r2SCAN shifted to the HSE06 gap + spin-orbit coupling predicts that bismuth tantalate (BiTaO4) in Cm, #8 has a refractive index at 11° from [001] at a wavelength of 589 nm of 2.20, an index of refraction for b-polarized light (589 nm) of 2.24 and an index of refraction at 589 nm along a principal axis tilted 16° from a of 2.27.
r2SCAN+U shifted to the HSE06 gap predicts that La4FeGa3O12 in P-1, #2 has a refractive index at 12° from [001] at a wavelength of 589 nm of 2.13, a n(589 nm) at 11° from the b axis of 2.14 and a refractive index at 589 nm for light polarized along a of 2.16.
r2SCAN+rVV10 shifted to the HSE06 gap gives LiNd5Se8 in I-4, #82 an ordinary refractive index at 589 nm of 3.18 and a c-axis refractive index at 589 nm of 3.21.
r2SCAN+U shifted to the HSE06 gap gives Mn6O11F in Cm, #8 a refractive index at 21° from [001] at a wavelength of 589 nm of 2.39, an index of refraction at 589 nm along a principal axis tilted 44° from a of 3.03 and an index of refraction for b-polarized light (589 nm) of 3.07.
r2SCAN+U+rVV10 shifted to the HSE06 gap predicts that Rb3V2Cl9 in P63/mmc, #194 has an ordinary refractive index at 589 nm of 1.82 and a c-axis refractive index at 589 nm of 1.83.
r2SCAN shifted to the HSE06 gap predicts that Rb3KTl2F6 in C2/m, #12 has a RI (λ = 589 nm, ⊥ ab plane) of 1.66, a refractive index at 589 nm for light polarized along a of 1.67 and an index of refraction for b-polarized light (589 nm) of 1.67.
r2SCAN+rVV10 shifted to the HSE06 gap predicts that RbSbOSe in Cc, #9 has a refractive index at 589 nm for light polarized almost perpendicular to the bc plane of 2.21, an index of refraction for b-polarized light (589 nm) of 2.27 and a refractive index at 5° from [001] at a wavelength of 589 nm of 2.53.
r2SCAN+U shifted to the HSE06 gap gives Sr2NbVO6 in C2/m, #12 an index of refraction for b-polarized light (589 nm) of 2.35, a refractive index at 589 nm for light polarized along a of 2.45 and a c-axis refractive index at 589 nm of 2.50.
r2SCAN+rVV10 shifted to the HSE06 gap gives C10H24Mn2O14 in P-1, #2 a refractive index at 14° from [001] at a wavelength of 589 nm of 1.49, a n(589 nm) at 30° from the b axis of 1.58 and an index of refraction at 589 nm along a principal axis tilted 24° from a of 1.62.
r2SCAN shifted to the HSE06 gap gives Tl2Cu2NpS4 in C2/m an index of refraction for b-polarized light (589 nm) of 3.28, a refractive index at 4° from [001] at a wavelength of 589 nm of 3.36 and a refractive index at 589 nm for light polarized almost perpendicular to the bc plane of 4.11.
r2SCAN+rVV10 shifted to the HSE06 gap gives Na2InGaTe4 in I-4, #82 an ordinary refractive index at 589 nm of 2.81 and a c-axis refractive index at 589 nm of 2.78.
r2SCAN shifted to the HSE06 gap gives Cs4Be3O5 in C2/c, #15 an index of refraction for b-polarized light (589 nm) of 1.76, an index of refraction at 589 nm along a principal axis tilted 55° from a of 1.78 and a refractive index at 28° from [001] at a wavelength of 589 nm of 1.80.
r2SCAN+rVV10 shifted to the HSE06 gap predicts that C10H10Br2N6O2Zn in P21/m, #11 has an index of refraction for b-polarized light (589 nm) of 1.75, an index of refraction at 589 nm along a principal axis tilted 22° from a of 1.80 and a refractive index at 38° from [001] at a wavelength of 589 nm of 2.04.
r2SCAN+rVV10 shifted to the HSE06 gap gives Zn2(O2)F4 in C2/m an index of refraction at 589 nm along a principal axis tilted 38° from a of 1.45, a n(589 nm) at 32° from the b axis of 1.47 and a refractive index at 21° from [001] at a wavelength of 589 nm of 1.52.
r2SCAN shifted to the HSE06 gap predicts that CaLaPuO6 in P-31c has an ordinary refractive index at 589 nm of 2.29 and a c-axis refractive index at 589 nm of 2.20.
r2SCAN shifted to the HSE06 gap gives LuCmV2O8 in I-4m2, #119 an ordinary refractive index at 589 nm of 2.06 and a c-axis refractive index at 589 nm of 2.22.